Calculated properties

Compound & Symmetry & Method & Spectral bandwidth of optical hyperbolicity [eV] & CIE 1976 a,b chroma & L* value & a* value & CIE b* & Minimum plasma energy over polarizations [eV] \\
\hline
orthorhombic Y$_{5}$Cu$_{2}$Te$_{2}$ & Cmce, orthorhombic & r2SCAN+rVV10 & 0.00 & 17 & 64 & 15 & 8 & 1.04 \\
V5C2 & C2/c & r2SCAN & 0.00 & 1 & 80 & 1 & 0.4 & 1.66 \\
tetragonal Y$_{3}$Ni$_{4}$B$_{4}$C$_{3}$ & I4/mmm, tetragonal & r2SCAN & 0.00 & 2 & 76 & 2 & -1 & 2.62 \\
tetragonal Nb$_{5}$Bi & P4$_{2}$/mmc, tetragonal & r2SCAN & 0.00 & 3 & 81 & 1 & 3 & 2.03 \\
rhombohedral ZrNbN$_{2}$ & R$\bar{3}$m, rhombohedral & r2SCAN & 0.02 & 5 & 93 & 0.00 & 5 & 6.63 \\
ω-IrCu$_{2}$Al$_{7}$ & - & r2SCAN & 0.00 & 1 & 82 & -1 & -1 & 2.54 \\
tetragonal BaZnSbP & P4/nmm, tetragonal & r2SCAN & 1.02 & 13 & 60 & 13 & -3 & 1.22 \\